| Formula | Space group | Method | L* value | a* value | b* coordinate in CIELAB colour space | Chroma C* |
|---|---|---|---|---|---|---|
| Fe2CoSn3 intermetallic | Cmmm, orthorhombic | r2SCAN | 77 | 1 | 3 | 3 |
| YNi2Ga3 intermetallic | P6/mmm, hexagonal | r2SCAN | 74 | 5 | 3 | 6 |
| rhenium technetium oxide (ReTcO6) | Fm-3m, cubic | r2SCAN | 42 | 11 | -37 | 38 |
| strontium platinum gold antimonide (Sr2Pt4AuSb3) | P-4m2, tetragonal | r2SCAN | 78 | -4 | 4 | 6 |